r2SCAN meta-GGA gives the (001) surface of Sn3Ge4 (C2/m) (12.8 Å film, hydrogen-capped) a surface energy γ relative to the bulk crystal and gas-phase H2 of 0.484 J m-2. MACE-MPA-0 (machine-learned potential) predicts that the (110) surface of Ge3Si (I-42d) (15.9 Å film, hydrogen-capped) has a surface energy γ relative to the bulk crystal and gas-phase H2 of 0.249 J m-2.